r2SCAN+rVV10 predicts that Cs₂K₂OBr₂ in I4/mmm has a quadrupole coupling size (K) of 11.9 MHz, a highest NQR line (K) of 6.01 MHz, a field gradient Vzz (O) of -0.95 ×10²¹ V/m², a field gradient's asymmetry (O) of 0.00, a quadrupole coupling size (O) of 0.586 MHz and a highest NQR line (O) of 0.176 MHz.
DFT (PBEsol) predicts that Hg₂SSe in I4₁/amd has a volume of 22 Å³/atom.
r2SCAN meta-GGA gives Y₂IrAs in Amm2 a theoretical band gap of 0.0 eV.
r2SCAN meta-GGA gives HfTi₃N₄ in Pm3̄m a mean Bader basin volume (Hf) of 10.0 Å³, a mean Bader basin volume (Ti) of 8.1 Å³ and a mean Bader basin volume (N) of 11.7 Å³.
r2SCAN+rVV10 gives AlSiAsSe in P3m1 an energy above hull of 90 meV/atom, a cohesive energy of 4.05 eV/atom and a density of 3.61 g/cm³.
r2SCAN meta-GGA gives the (112) facet of BaPtZnSn₂ in P4/nmm (terminated by Pt over Sn) a surface energy of 0.8 J/m2.
r2SCAN with HSE06's shift gives non-crystalline AsSe (atomic ratio As:Se = 39:61) (remark: a learned potential made the glass; this method failed a lab check: Tauc gap, between like materials) a theoretical Tauc gap of 1.535 eV.
HSE06 hybrid DFT predicts that Dy₃Au₃As₄ in I4̄3d (remark: 4f levels left out) has a theoretical band gap of 1.2 eV.
r2SCAN+rVV10 gives C₂H₆N₂S in P1̄ a bulk over shear modulus of 2.20, a longitudinal sound speed of 3.73 km/s, a transverse sound speed of 1.98 km/s, a mean sound speed of 2.22 km/s, a Debye temperature of 311 K and a minimum lattice thermal conductivity of 0.95 W/(m K).
MACE-MPA-0 (machine-learned potential) gives In3Al2P2As3 in Imm2 (+4.5% shear strain between [100] and [001]) a lowest optical phonon at the zone centre (negative if imaginary) of 50.20 cm⁻¹.
r2SCAN+U gives CuMg14MnO16 in P4/mmm a magnetisation of 0.21 T and a spin polarisation at Fermi level of -56 %.
r2SCAN+U predicts that Sc2CrF8 in C2/m has an effective density of valence states at 300 K of 3.2e+20 per cm³ and a distance to the next valence band of its spin of 0.92 eV.
RPBE gives the (001) facet of W₂Al in P4/nmm (slab: large) an adsorption energy of H by RPBE of -0.17 eV.
r2SCAN+rVV10 shifted to the HSE06 gap predicts that K3TlPu2S6 in C2/m has a theoretical onset above band gap of 0.05 eV, an onset of direct absorption at 10 per μm of 1.29 eV, a direct absorption at 589 nm of 11 per μm and an efficiency of an ideal solar cell 0.5 μm thick by direct absorption of 24.2 %.
r2SCAN+rVV10 predicts that Ca4BiAsN in Cmcm has a unscreened plasma energy of free electrons of 2.44 eV, a least unscreened plasma energy over polarisations of 2.07 eV, a lowest plasmon of 1.58 eV, a width of clear window above plasmon of 1.10 eV, a sunlight absorbed by an opaque piece of 68 % and a daylight through a 10 nm film of 92 %.
r2SCAN with HSE06 band edges predicts that a Sb(Ge) center in Rb₃AuGe₄ in Pmmn (Wyckoff position 4f (0.55, 0.25, 0.56), growth conditions most favorable for the defect) (remark: further charges may be stable) has a formation energy with Fermi level at valence band top (charge +1) of -0.15 eV.